DFT results

## Mg2SnVO6 (space group P1), 119Sn Mössbauer spectrum
r²SCAN results
Sn Mössbauer shift δ (w.r.t. CaSnO3 or SnO2): 0.22 mm/s
nuclear quadrupole splitting of Sn: -0.61 mm/s
Sn-site V_zz: 7.33 ×10²¹ V/m²
η_Q(Sn): 0.25

## SrAl2O4 (space group P21/m)
GGA-PBEsol results
static k value: 10.3

## intermetallic Sc3MgIr2 (space group P4/mmm, No. 123)
r²SCAN results
Sc-3d N(E_F) per eV per Sc atom: 0.37
Ir-5d N(E_F) per eV per Ir atom: 0.13

## intermetallic LiMgRh2Zn2 (space group P1, No. 1)
r2SCAN+SOC results
remark: doubtful: it includes the strain energy of another functional's geometry
enthalpy of mixing ΔH_mix from the Amm2 end members MgRhZn and LiRhZn: 2.305 meV per atom

## cubic NiAl (110)/rhombohedral MgPdF6 (21-3-2)
r2SCAN+rVV10 results
smallest cross-interface atomic separation: 1.73 Å
interface dipole Δ: -3.12 eV

## cesium niobium fluoride Cs2Nb3F9 (space group C2/m, No. 12)
r2SCAN+rVV10 results
B_0: 21 GPa

## calcium indium aluminum fluoride CaInAlF6 (space group P312, No. 149)
r²SCAN results
energy above the hull (EAH): 85 meV per atom
E_coh: 4.95 eV atom⁻¹
calculated density: 3.24 g/cm3

## Li2BaMg(PO4)2 (space group P-3, No. 147)
r²SCAN results
modulus of rigidity: 60.2 GPa
Young's modulus: 149 GPa
Poisson's ratio σ: 0.24
calculated density: 3.90 g/cm3
bulk modulus under hydrostatic loading: 93.5 GPa
universal elastic anisotropy index: 0.15

## Co2Si-type Ni2Ge (101) surface, no spin
r²SCAN results
γ_surf: 1.54 J m-2

## yttrium palladium copper silicide Y2Pd3CuSi4 (space group P-4m2, No. 115)
r²SCAN results
ε_2 at 3 eV excluding the intraband (Drude) term: 9.0
ε_2 at 5 eV excluding the intraband (Drude) term: 7.4

## Ca2LaPt (space group Cmcm)
r²SCAN results
DOS at E_F with SOC: 0.95 per eV per atom
atomisation energy per atom including spin-orbit effects: 3.91 eV atom⁻¹

## cobalt aluminum oxide CoAl3O6 (space group R3, No. 146)
HSE results
calculated E_g^dir: 4.81 eV
calculated electronic band gap E_g with SOC included: 4.76 eV